{"formula": "Rb2SnI2Br2", "sg": "I4/mmm", "xc": "r2SCAN + SOC", "valence spin splitting [meV]": 0.00, "valence spin splitting coefficient α [eV Å]": 0.00, "conduction spin splitting [meV]": 0.00, "conduction spin splitting coefficient α [eV Å]": 0.00}
{"formula": "intermetallic NiIrGaAl", "sg": "P4mm, #99", "xc": "r²SCAN", "formation energy [eV per atom]": -0.6}
{"formula": "Zr₆Al₂GaC₃ (zirconium aluminum gallium carbide)", "sg": "C2/m, #12", "case": "-1% biaxial strain in the (001) plane", "xc": "r²SCAN", "lattice constant a [Å]": 5.695, "lattice constant b [Å]": 9.862, "lattice constant c [Å]": 7.477, "density [g/cm³]": 5.780, "mean distance to the nearest neighbour [Å]": 2.467, "shortest distance from Zr to its first shell of neighbours [Å]": 2.285}
{"formula": "intermetallic Ti₄Co₇Ni", "sg": "P2/m, #10", "xc": "GGA-PBEsol", "computed band gap [eV]": 0.0}
{"formula": "intermetallic Ti₂Ni₃Zn₂", "sg": "R-3m, #166", "xc": "r²SCAN", "unscreened plasma energy of free electrons [eV]": 2.93, "least unscreened plasma energy over polarisations [eV]": 2.80, "lowest plasmon [eV]": 13.44, "sunlight absorbed by an opaque piece [%]": 45, "daylight through a 10 nm film [%]": 25, "width of hyperbolic range [eV]": 0.00}
{"formula": "Ca2Zn5Ga", "sg": "Cmcm", "xc": "r²SCAN", "formation energy [eV per atom]": -0.3}
{"formula": "Sn4STe3", "sg": "R3m", "xc": "MACE-MPA-0 (machine-learned potential)", "volume [Å³ per atom]": 32}
{"formula": "Ca8Au2Ga", "sg": "Cm", "xc": "r²SCAN", "plasma frequency [eV]": 2.10, "rms Fermi velocity [×10⁵ m/s]": 3.10, "resistivity times mean free path [×10⁻¹⁶ Ω m²]": 36.4, "lowest plasma frequency [eV]": 2.00, "highest plasma frequency [eV]": 2.17, "resistivity times mean free path along best axis [×10⁻¹⁶ Ω m²]": 33.9}
{"formula": "Ge7Sn9", "sg": "P3m1", "xc": "PET-OMat-S (machine-learned potential)", "shear modulus (Hill average) [GPa]": 25.73, "Young's modulus (Hill average) [GPa]": 64.04, "elastic constant C11 [GPa]": 80.08, "elastic constant C12 [GPa]": 28.41, "elastic constant C13 [GPa]": 16.76, "elastic constant C33 [GPa]": 91.74}
{"formula": "intermetallic Hf₂Ag", "sg": "I4/mmm, #139", "xc": "r²SCAN", "shear modulus [GPa]": 58, "Young's modulus [GPa]": 150}
{"formula": "La₂CuInSe₅ (lanthanum copper indium selenide)", "sg": "Pnma, #62", "xc": "r²SCAN", "net magnetic moment [μB per atom]": 0.0}
{"formula": "Tl₃WF₆ (thallium tungsten fluoride)", "sg": "C2/m, #12", "xc": "r2SCAN+U", "formation energy [eV per atom]": -2.2}